When Ta₂Ba₄Se₉ (C2/c, #15) is calculated with DFT (r2SCAN), the volume of the unit cell (Z = 4) is 1901 Å³ and the volume per atom is 31.69 Å³.